When monoclinic Cu1 La3 O6 (space group P2/m) is calculated with DFT (r2SCAN), the unit-cell volume is 148.4 Å³, the number of atoms in the cell is 10 and the volume per atom is 14.84 Å³.
When orthorhombic Al1 Se4 W1 (space group Cmmm) is calculated with PET-OMAD-S (machine-learned potential), the conventional cell volume is 262.4 Å³ and the number of formula units Z is 2.
We ran DFT (LDA) on rhombohedral Ag3 In2 Sn3 (space group R$\bar{3}$m) and found that its unit cell volume (hexagonal axes, 24 atoms) is 517.9 Å³.
When Zr2Ag2GaAl (space group P-6m2) is calculated with SG4, the cell volume is 107.9 Å³, the number of formula units Z is 1 and the volume per atom is 17.98 Å³.
When trigonal Cl2 Pb1 Zr1 (space group P$\bar{3}$m1) is calculated with r2SCAN+rVV10, the cell volume is 200.7 Å³ and the number of formula units Z is 2.
We ran DFT (r2SCAN) on tetragonal Br3 Cd1 Cs2 I1 (space group P4/nmm) and found that its cell volume (14 atoms) is 575.8 Å³ and its volume per atom is 41.13 Å³.
We ran rev-vdW-DF2 on Mg2CdGeS4 (space group Cm) and found that its conventional cell volume (16 atoms) is 304.6 Å³.
When rock-salt YBi (space group Fm-3m) is calculated with r2SCAN+D4, the conventional cell volume is 250.4 Å³ and the number of formula units Z is 4.
We ran SevenNet-l3i5 (machine-learned potential) on K3Ba6BiSb2O3 (space group C2/m) and found that its conventional cell volume (30 atoms) is 955.5 Å³.
When monoclinic La2 N2 S2 Si1 (space group P2$_{1}$) is calculated with r2SCAN+rVV10, the unit-cell volume is 290.8 Å³ and the number of formula units Z is 2.
When trigonal C1 Cr1 Mo1 N1 (space group P3m1) is calculated with DFT-PBEsol, the unit-cell volume (Z = 1) is 36.19 Å³.
When TaSi2 (space group I4/mmm) is calculated with PBE+SOC, the cell volume V (Z = 2) is 88.46 Å³.
When CdZn5S3O3 (space group P3m1) is calculated with DFT (LDA), the unit cell volume is 186.2 Å³ and the number of atoms in the cell is 12.
When cubic Sn1 Y3 (space group Pm$\bar{3}$m) is calculated with DFT (r2SCAN), the unit cell volume is 115.1 Å³ and the number of atoms in the cell is 4.
When orthorhombic Ni1 Pm1 Si2 (space group Cmcm) is calculated with DFT (r2SCAN), the volume of the conventional unit cell is 270.2 Å³ and the number of atoms in the cell is 16.
We ran DFT-PBEsol on orthorhombic Al3 In1 Ti4 (space group Cmmm) and found that its unit cell volume is 262.9 Å³ and its number of formula units Z is 2.
We ran DFT-PBEsol on rhombohedral Cd3 Mg2 S1 Se4 (space group R3m) and found that its unit cell volume (hexagonal axes, 30 atoms) is 797.8 Å³.
We ran DFT-PBEsol on rhombohedral Cu1 Mn1 Zn3 Zr1 (space group R3m) and found that its volume of the conventional unit cell (hexagonal axes, 18 atoms) is 253.6 Å³.
We ran DFT-PBEsol on 4H-ZnS (space group P6$_{3}$mc) and found that its unit-cell volume (Z = 4) is 153.9 Å³.
We ran DFT (r2SCAN) on trigonal Cl6 Li1 Rb1 Sn1 (space group P312) and found that its conventional cell volume is 271.1 Å³, its number of atoms in the cell is 9 and its volume per atom is 30.13 Å³.
When rhombohedral Ba1 S2 Zr1 (space group R$\bar{3}$m) is calculated with SevenNet-l3i5 (machine-learned potential), the cell volume (hexagonal axes, Z = 3) is 283.3 Å³.
When monoclinic S32 Tc1 Ti15 (space group Cm) is calculated with r2SCANh, the unit cell volume is 1889 Å³, the number of atoms in the cell is 96 and the volume per atom is 19.68 Å³.
When MgYZn2Ga (space group I-4m2) is calculated with hybrid DFT (HSE06), the unit cell volume is 196.0 Å³, the number of atoms in the cell is 10 and the volume per atom is 19.60 Å³.
We ran DFT-PBEsol on zinc blende GaSb (space group F$\bar{4}$3m) and found that its cell volume (Z = 4) is 227.9 Å³ and its volume per atom is 28.49 Å³.
When orthorhombic Ge1 In2 Te3 (space group Imm2) is calculated with DFT (r2SCAN), the unit cell volume is 354.8 Å³, the number of formula units Z is 2 and the volume per atom is 29.57 Å³.
When HgAl2 (space group Fm-3m) is calculated with DFT-PBEsol, the conventional cell volume is 244.6 Å³, the number of formula units Z is 4 and the volume per atom is 20.38 Å³.
When monoclinic B1 O8 Pb4 V1 (space group P2$_{1}$/c) is calculated with DFT (r2SCAN), the conventional cell volume (56 atoms) is 889.8 Å³.
We ran MACE-MPA-0 (machine-learned potential) on L10 NiCu (space group P4/mmm) and found that its unit cell volume (2 atoms) is 22.93 Å³ and its volume per atom is 11.47 Å³.
When hexagonal I1 Li1 (space group P6$_{3}$mc) is calculated with SCAN, the cell volume is 130.7 Å³, the number of atoms in the cell is 4 and the volume per atom is 32.68 Å³.
We ran r2SCAN+rVV10 on rhombohedral Hf1 Mg1 O3 (space group R$\bar{3}$) and found that its unit cell volume (hexagonal axes, 30 atoms) is 339.9 Å³.
When wurtzite CdSe is calculated with DFT (r2SCAN), the unit cell volume (Z = 2) is 115.0 Å³ and the volume per atom is 28.76 Å³.
When KRbSn2S3 (space group R-3m) is calculated with DFT (r2SCAN), the volume of the unit cell (hexagonal axes, Z = 3) is 738.6 Å³ and the volume per atom is 35.17 Å³.